With r2SCAN, we obtain for a random mixed crystal of W1−xCrx (x = 0.5) (Im-3m) a mixing energy of 167.6 meV atom⁻¹, a ΔH_mix/[x(1 − x)] of 0.670 eV per shared site, a density of 13.71 g/cc and a unit-cell volume increase over the Vegard value of -0.8 %.

Calculations on a random alloy of In0.5Rh1.5O3 (R-3c) with r2SCAN yield a mixing energy of 40.5 meV atom⁻¹, a ΔH_mix/[x(1 − x)] of 0.540 eV per shared site, a density of 7.77 g/cc and a unit-cell volume increase over the Vegard value of 0.1 %.

Calculations on a random mixed crystal of Bi3SbTe3 (R-3m) with r²SCAN+rVV10 yield a mixing energy of 6.7 meV atom⁻¹, a ΔH_mix/[x(1 − x)] of 0.063 eV per shared site, a density of 7.85 g/cc and a unit-cell volume increase over the Vegard value of 0.5 %.

Calculations on a random mixed crystal of PdSe1−xSx (x = 0.25) (P4_2/m) with r2SCAN yield a mixing energy of 7.5 meV atom⁻¹, a ΔH_mix/[x(1 − x)] of 0.080 eV per shared site, a density of 7.45 g/cc and a unit-cell volume increase over the Vegard value of 0.0 %.

With r2SCAN, we obtain for a random alloy of BaZr0.476Sn0.524O3 (Pm-3m) a mixing energy of -15.3 meV atom⁻¹, a ΔH_mix/[x(1 − x)] of -0.306 eV per shared site, a density of 6.68 g/cc and a unit-cell volume increase over the Vegard value of 0.0 %.

With r²SCAN+U, we obtain for a random mixed crystal of NiWxMo1−xO4 (x = 0.75) (P2/c) a mixing energy of -0.1 meV atom⁻¹, a ΔH_mix/[x(1 − x)] of -0.004 eV per shared site, a net spin moment m_s of 0.00 μB/atom, a density of 7.37 g/cc and a unit-cell volume increase over the Vegard value of -0.1 %.

Calculations on a random mixed crystal of InP1−xSbx (x = 0.756) (F-43m) with r²SCAN+rVV10 yield a mixing energy of 25.5 meV atom⁻¹, a ΔH_mix/[x(1 − x)] of 0.276 eV per shared site, a density of 5.53 g/cc and a unit-cell volume increase over the Vegard value of -0.3 %.

Calculations on a random alloy of In0.75Al0.25N (P63mc) with r2SCAN yield a mixing energy of 44.6 meV atom⁻¹, a ΔH_mix/[x(1 − x)] of 0.475 eV per shared site, a density of 6.29 g/cc and a unit-cell volume increase over the Vegard value of -0.3 %.